Calculated properties

Within DFT (r2SCAN), KCrMoF$_6$ [I$\bar{4}$m2, #119] is found to have a density of 3.52 g/cc and a cohesive energy of 4.43 eV/atom. Within DFT (r2SCAN), KTaB$_2$O$_6$ [Pmn2$_1$, #31] is found to have a density of 4.16 g/cc, a decomposition energy ΔE$_d$ (compound minus competing phases) of 9 meV atom⁻¹ and a cohesive energy of 6.59 eV/atom.